Calculated properties

1. trigonal Au3CsTe2 [P-3m1, No. 164]: SCAN direction-averaged hole mass mh (harmonic mean) 0.719 m_0
2. rhombohedral CMgN2 [R-3m, No. 166], -1.2% biaxial strain in the (0001) plane: BLYP direction-averaged hole mass mh (harmonic mean) 1.248 m_0, strain-induced change in total energy 1.720 meV per atom, mean in-plane stress (negative in compression) -2.115 GPa
3. spinel MgRh2O4 [Fd-3m]: DFT-PBEsol (remark: doubtful) direction-averaged hole mass mh (harmonic mean) 2.839 m_0
4. wurtzite OZn, +1.6% biaxial strain in the (0001) plane: GLLB-SC direction-averaged hole mass mh (harmonic mean) 0.691 m_0; vs observed: unstrained OZn (wurtzite, P63mc): hole mass 0.59 m_e (single value)